Formula  Space group  Functional  Result
calcite-type InBO3  R-3c  r2SCAN+rVV10  unit cell volume (hexagonal axes) 312.0 Å³; number of formula units Z 6
TiSe  P-6m2  PET-OMat-S (machine-learned potential)  unit cell volume (2 atoms) 34.55 Å³; volume per atom 17.28 Å³
La16Ga16O47Se  C2  HSE06  unit cell volume (160 atoms) 1922 Å³
Au6Sn5  C2/m  PBEsol  unit cell volume (22 atoms) 472.2 Å³; volume per atom 21.46 Å³